Computed values

1. NbS4 [C2/c]: HSEsol volume of the conventional unit cell (Z = 8) 950.4 Å³, volume per atom 23.76 Å³